Simulation summary

Q: What does DFT-PBEsol give for the lanthanum yttrium indium oxide LaY3In4O12 [Pm, no. 6]?
A: The formation enthalpy is -2.59 eV/atom.

Task: estimate the DFT-r2SCAN result for ZrTeO5 [C2/c, no. 15].
Answer: elastic modulus c46 -19.7 GPa